DFT-PBE run on CaCN2 (R-3m), +1.6% biaxial strain in the (0001) plane finished: conduction-band effective mass = 0.63 m0
DFT (r2SCAN) run on Cd1 Ge2 O6 Zn1 (C2/c) finished: conduction-band effective mass = 0.29 m0
DFT (r2SCAN) run on thortveitite-type Ca2As2O7 finished: conduction-band effective mass = 0.54 m0
DFT (r2SCAN) run on P2 Si3 (C2/m) finished: conduction-band effective mass = 0.31 m0
DFT-PBEsol run on I1 In1 (Cmcm), at a pressure of 4 GPa finished: conduction-band effective mass = 0.13 m0
GLLB-SC run on Al1 B2 N3 (I-4m2), under biaxial strain of +1% in the (100) plane finished: conduction-band effective mass = 0.46 m0
GLLB-SC run on Na2Te (Fm-3m), -2.4% biaxial strain in the (001) plane finished: conduction-band effective mass = 0.27 m0
PBEsol+D3 run on Li3 Sb1 (Fm-3m) finished: conduction-band effective mass = 0.35 m0
r²SCAN+D4 run on β-HfNI finished: conduction-band effective mass = 0.95 m0
DFT (r2SCAN) run on Ag1 Br6 In1 Mg1 (R3) finished: conduction-band effective mass = 0.62 m0
DFT-PBEsol run on Al3 As2 In1 Sb2 (P-4m2) finished: conduction-band effective mass = 0.08 m0
MS2 run on AlBN2 (R3m), +1.5% biaxial strain in the (0001) plane finished: conduction-band effective mass = 0.40 m0
DFT-PBEsol run on chalcopyrite CuAlTe2 finished: conduction-band effective mass = 0.10 m0
DFT-PBEsol run on C1 Ca1 P2 (R-3m) (remark: doubtful) finished: conduction-band effective mass = 0.23 m0
GLLB-SC run on ScAgSe2 (P-3m1), +1.5% biaxial strain in the (0001) plane finished: conduction-band effective mass = 0.81 m0
DFT-PBEsol run on In1 N2 Sc1 (P-4m2) finished: conduction-band effective mass = 0.27 m0
PBE+D3(BJ) run on Cs4AsF (R-3m) (remark: doubtful: the gap is so narrow that the bands may be inverted) finished: conduction-band effective mass = 0.19 m0
DFT (r2SCAN) run on As4 Ca1 Mn5 (C2/m) finished: conduction-band effective mass = 0.98 m0
DFT-PBE run on LiGa2SbO6 (R3) finished: conduction-band effective mass = 0.29 m0
DFT (LDA) run on Li2 N2 Zr1 (P-3m1), under biaxial strain of +1.6% in the (0001) plane finished: conduction-band effective mass = 0.78 m0
AM05 run on Ga1 N4 Sc1 Y2 (R-3m) finished: conduction-band effective mass = 0.30 m0
PBE+D3(BJ) run on Al1 B1 P2 (P-4m2) finished: conduction-band effective mass = 0.45 m0
DFT (LDA) run on layered LiCoO2 (R-3m), at a pressure of 5 GPa finished: conduction-band effective mass = 1.58 m0
rev-vdW-DF2 run on In1 P1, uniaxial strain ∥ [001]: +1.5% (remark: doubtful: the gap is so narrow that the bands may be inverted) finished: conduction-band effective mass = 0.02 m0 [measured: unstrained In1 P1 (F-43m): electron mass 0.077 m_e (at Γ)]
DFT (r2SCAN) run on Lu2 O2 S1 (P-3m1) finished: conduction-band effective mass = 0.67 m0
DFT (r2SCAN) run on wurtzite AlN (P63mc), +1.5% biaxial strain in the (0001) plane finished: conduction-band effective mass = 0.30 m0
DFT-PBE run on TiO2 (P42/nmc) finished: conduction-band effective mass = 0.75 m0 [measured: TiO2 (anatase, I41/amd): electron mass 1 m_e (approximate)]
GLLB-SC run on Te1 Zn1, uniaxial strain ∥ [111]: +1% finished: conduction-band effective mass = 0.10 m0 [measured: unstrained Te1 Zn1 (cubic, F-43m): electron mass 0.122 m_e]
DFT (r2SCAN) run on In2AlPAs2 (I-4m2) finished: conduction-band effective mass = 0.08 m0
LDA+SOC run on Mg1 Se2 Zn1 (P3m1) finished: conduction-band effective mass = 0.12 m0
DFT (r2SCAN) run on Bi1 I1 S1 (C2/m) finished: conduction-band effective mass = 0.29 m0
DFT (r2SCAN) run on Al2 Ga1 P1 Sb2 (Cm) finished: conduction-band effective mass = 0.25 m0